Computed values

PET-OMat-S (machine-learned potential) run on IrPtAg2 [P4/mmm] finished: shear modulus (VRH average) = 41.05 GPa, Young's modulus (Voigt–Reuss–Hill average) = 113.6 GPa, elastic stiffness c11 = 274.0 GPa, elastic stiffness c12 = 118.5 GPa, elastic stiffness c13 = 128.6 GPa, elastic stiffness c33 = 190.9 GPa